DFT results

[PBEsol+D3] CaGeF6 in R-3: conventional cell volume (hexagonal axes) = 314.0 Å³, number of formula units Z = 3
[r²SCAN+rVV10] Sr-Pd-Bi compound SrPd3Bi2 in C2/m: conventional cell volume (24 atoms) = 536.4 Å³
[PBE] AgCd4Te5 (silver cadmium telluride) in Imm2: conventional cell volume (Z = 2) = 706.4 Å³
[SevenNet-l3i5 (machine-learned potential)] Cs-Sr-Mg-Bi compound Cs2SrMgBi2 in P-4m2: conventional cell volume (6 atoms) = 269.5 Å³
[PET-OMat-S (machine-learned potential)] WS3 (tungsten sulfide) in P6/mmm: conventional cell volume (12 atoms) = 332.7 Å³
[r2SCAN] Mg-Co-Pt-In compound MgCoPtIn in P4/mmm: conventional cell volume = 244.2 Å³, number of formula units Z = 4
[PET-MAD-S 1.6 (machine-learned potential)] AlGaO3 (aluminum gallium oxide) in R3c: conventional cell volume (hexagonal axes, 30 atoms) = 271.7 Å³
[r2SCAN] Y5AgZn4 in P4/mmm: conventional cell volume = 228.6 Å³, number of formula units Z = 1
[PET-OMAD-S (machine-learned potential)] HgZnSeS in P3m1: conventional cell volume = 94.70 Å³, number of formula units Z = 1
[LDA] GeBi2Te4 in R3m: conventional cell volume (hexagonal axes, 21 atoms) = 657.0 Å³
[SevenNet-l3i5 (machine-learned potential)] Sc2AlGaO6 (scandium aluminum gallium oxide) in R3: conventional cell volume (hexagonal axes) = 319.8 Å³, number of formula units Z = 3
[r2SCAN] Gd3GaO6 (gadolinium gallium oxide) in Cmc21: conventional cell volume = 554.4 Å³, number of formula units Z = 4
[PET-OMat-S (machine-learned potential)] MgCrO2 (magnesium chromium oxide) in R-3m (remark: not the ground state): conventional cell volume (hexagonal axes, 12 atoms) = 123.5 Å³
[r²SCAN+rVV10] Sr2IrH5 (strontium iridium hydride) in I4mm: conventional cell volume = 218.6 Å³, number of atoms in the cell = 16
[r2SCAN] NiMnSe2 (nickel manganese selenide) in R3m: conventional cell volume (hexagonal axes, Z = 3) = 216.6 Å³, volume per atom = 18.05 Å³
[r2SCAN] Zr2O (zirconium oxide) in P-3m1: conventional cell volume = 48.27 Å³, number of formula units Z = 1
[PBEsol] Ca-Hf-Ir-Ga compound CaHfIrGa in F-43m: conventional cell volume = 276.7 Å³, number of formula units Z = 4
[PET-OMAD-S (machine-learned potential)] Ag-Al compound Ag4Al3 in R3m: conventional cell volume (hexagonal axes, 21 atoms) = 342.0 Å³
[r2SCAN] Zn2As2O7 in C2/c: conventional cell volume (44 atoms) = 543.8 Å³
[SG4] Sc-Ru-Ga-Al compound Sc3RuGa2Al3 in P-62m: conventional cell volume = 155.9 Å³, number of atoms in the cell = 9
[PBE] KScSn2O6 in Amm2: conventional cell volume = 276.2 Å³, number of atoms in the cell = 20
[BEEF-vdW] marshite (CuI): conventional cell volume = 234.5 Å³, number of atoms in the cell = 8
[SevenNet-0 (machine-learned potential)] Ca-Au-Al-Ga compound Ca2Au10AlGa in P-4m2: conventional cell volume = 275.8 Å³, number of atoms in the cell = 14
[MACE-MPA-0 (machine-learned potential)] Hf4CoAg in P4/mmm: conventional cell volume = 114.6 Å³, number of atoms in the cell = 6